{"formula": "Fe1 Nb11 Si24", "sg": "C222, no. 21", "xc": "r²SCAN", "conventional cell volume [Å³]": 1034, "number of atoms in the cell": 72, "volume per atom [Å³]": 14.36}
{"formula": "Ag3 Al1", "sg": "P-6m2, no. 187", "xc": "PET-OMAD-S (machine-learned potential)", "conventional cell volume (4 atoms) [Å³]": 65.39}